[r2SCAN+rVV10] triclinic C8H20Br2CoO6 (P-1): G-modulus = 9.3 GPa, elastic modulus = 23.1 GPa, Poisson's ratio ν = 0.25, mass per unit volume = 2.08 g/cm3, K = 13.1 GPa, universal anisotropy factor A_U = 1.8
[r2SCAN+U] langasite-type Sr3Fe3NbSi2O14: G-modulus = 35.9 GPa, elastic modulus = 95.9 GPa, Poisson's ratio ν = 0.33, mass per unit volume = 4.33 g/cm3, K = 94.8 GPa, universal anisotropy factor A_U = 0.62
[r2SCAN] Zr2Ir3Si5 (Ibam): G-modulus = 80 GPa, elastic modulus = 213 GPa
[r2SCAN+U] trigonal BaMnIrO6 (P312): G-modulus = 41.1 GPa, elastic modulus = 109 GPa, Poisson's ratio ν = 0.32, mass per unit volume = 6.13 g/cm3, K = 97.7 GPa, universal anisotropy factor A_U = 1.0
[r2SCAN+U] monoclinic Cs4Li2Cu5GaF24 (P2/m): G-modulus = 29 GPa, elastic modulus = 74 GPa
[r2SCAN+rVV10] Zn2AlAsSe2 (Cmc21): G-modulus = 33 GPa, elastic modulus = 85 GPa
[r2SCAN+rVV10] monoclinic Ca6Sb3P (P21/c): G-modulus = 16.5 GPa, elastic modulus = 43.2 GPa, Poisson's ratio ν = 0.31, mass per unit volume = 3.24 g/cm3, K = 36.1 GPa, universal anisotropy factor A_U = 0.47
[r2SCAN] orthorhombic CrAl6 (Cmcm): G-modulus = 55.7 GPa, elastic modulus = 139 GPa, Poisson's ratio ν = 0.25, mass per unit volume = 3.23 g/cm3, K = 91.7 GPa, universal anisotropy factor A_U = 0.25
[r2SCAN+D4] rhombohedral Lu2Cu2O2(OH)SeS (R-3m): G-modulus = 37 GPa, elastic modulus = 96 GPa
[r2SCAN+rVV10] trigonal Mg2In2S5 (P-3m1): G-modulus = 20.0 GPa, elastic modulus = 52.0 GPa, Poisson's ratio ν = 0.30, mass per unit volume = 3.64 g/cm3, K = 41.1 GPa, universal anisotropy factor A_U = 1.5
[LDA] trigonal IrPd11Au4Sn10Sb6 (P-3m1): G-modulus = 34 GPa, elastic modulus = 94 GPa
[r2SCAN+U] triclinic Sr10Fe5WMo4O30 (P-1): G-modulus = 62.5 GPa, elastic modulus = 166 GPa, Poisson's ratio ν = 0.33, mass per unit volume = 5.91 g/cm3, K = 159 GPa, universal anisotropy factor A_U = 0.41
[r2SCAN+U] lanthanum orthoferrite (LaFeO3): G-modulus = 85 GPa, elastic modulus = 219 GPa; vs lab value: Young's modulus = 213 GPa (ceramic)
[r2SCAN] Ag2Zn2F7 (Fd-3m): G-modulus = 24.7 GPa, elastic modulus = 68.4 GPa, Poisson's ratio ν = 0.39, mass per unit volume = 5.71 g/cm3, K = 100 GPa, universal anisotropy factor A_U = 0.00
[r2SCAN+rVV10] C6H4MoN6O8Zn2 (I-42m): G-modulus = 4.3 GPa, elastic modulus = 10.6 GPa, Poisson's ratio ν = 0.25, mass per unit volume = 1.98 g/cm3, K = 2.6 GPa, universal anisotropy factor A_U = 8.6
[r2SCAN] NbPt2Cu (Pmmn): G-modulus = 86.9 GPa, elastic modulus = 233 GPa, Poisson's ratio ν = 0.34, mass per unit volume = 15.3 g/cm3, K = 241 GPa, universal anisotropy factor A_U = 0.48
[r2SCAN] monoclinic FeCoGe2 (P21): G-modulus = 83 GPa, elastic modulus = 209 GPa
[r2SCAN+rVV10] monoclinic Li(N2H4)(BH4) (Cc): G-modulus = 7.1 GPa, elastic modulus = 18.8 GPa, Poisson's ratio ν = 0.31, mass per unit volume = 0.96 g/cm3, K = 16.8 GPa, universal anisotropy factor A_U = 0.69
[r2SCAN] monoclinic Sr5Ga2 (C2/c): G-modulus = 9.6 GPa, elastic modulus = 24.7 GPa, Poisson's ratio ν = 0.29, mass per unit volume = 3.38 g/cm3, K = 19.4 GPa, universal anisotropy factor A_U = 0.48
[r2SCAN] triclinic Rb2Rh(NO3)5·H2O (P-1): G-modulus = 7.9 GPa, elastic modulus = 20.2 GPa, Poisson's ratio ν = 0.28, mass per unit volume = 2.89 g/cm3, K = 14.8 GPa, universal anisotropy factor A_U = 1.6
[r2SCAN+rVV10] tetragonal MgGaAlSnAs4 (I-4): G-modulus = 33 GPa, elastic modulus = 84 GPa
[r2SCAN] BiAlSiS4 (Ccce): G-modulus = 11 GPa, elastic modulus = 28 GPa
[r2SCAN] Nb2MnSi2 (C2/m): G-modulus = 110 GPa, elastic modulus = 274 GPa, Poisson's ratio ν = 0.25, mass per unit volume = 6.70 g/cm3, K = 182 GPa, universal anisotropy factor A_U = 0.24
[LDA] rhombohedral Hf2Ta2C3 (R-3m): G-modulus = 180 GPa, elastic modulus = 441 GPa
[r2SCAN] Rh3PdZn4 (I4/mmm): G-modulus = 78.2 GPa, elastic modulus = 206 GPa, Poisson's ratio ν = 0.32, mass per unit volume = 10.5 g/cm3, K = 187 GPa, universal anisotropy factor A_U = 0.74
[r2SCAN] orthorhombic Nb2Pt3 (Immm): G-modulus = 108 GPa, elastic modulus = 283 GPa
[r2SCAN] K7CaY2B15O30 (R32): G-modulus = 19.4 GPa, elastic modulus = 50.4 GPa, Poisson's ratio ν = 0.30, mass per unit volume = 2.47 g/cm3, K = 41.8 GPa, universal anisotropy factor A_U = 4.8
[r2SCAN] orthorhombic La4AlSi3 (Pmm2): G-modulus = 40.7 GPa, elastic modulus = 100 GPa, Poisson's ratio ν = 0.23, mass per unit volume = 5.15 g/cm3, K = 62.7 GPa, universal anisotropy factor A_U = 0.39
[r2SCAN] tetragonal Ag2GaAlTe4 (I-4): G-modulus = 18 GPa, elastic modulus = 47 GPa
[r2SCAN] cubic Li6BeI8 (Fm-3m): G-modulus = 11 GPa, elastic modulus = 28 GPa
[r2SCAN] La4In (I4/m): G-modulus = 19.8 GPa, elastic modulus = 50.3 GPa, Poisson's ratio ν = 0.27, mass per unit volume = 6.70 g/cm3, K = 36.4 GPa, universal anisotropy factor A_U = 0.22
[r2SCAN+U] BaYFeO4 (Pnma): G-modulus = 71.5 GPa, elastic modulus = 183 GPa, Poisson's ratio ν = 0.28, mass per unit volume = 5.97 g/cm3, K = 140 GPa, universal anisotropy factor A_U = 0.23